At the r²SCAN+rVV10 level, hexagonal ZrSe₂ [P6₃mc, no. 186] shows a bulk modulus of elasticity of 27.7 GPa.